Simulation summary

When In1 N1 Sc1 Ti1 Zn1 [Pmmm, No. 47] is calculated with DFT (LDA) (remark: doubtful: it includes the strain energy of another functional's geometry), the mixing enthalpy with respect to P4/mmm Sc2TiZnN and P4/mmm In2TiZnN is -62.48 meV atom⁻¹.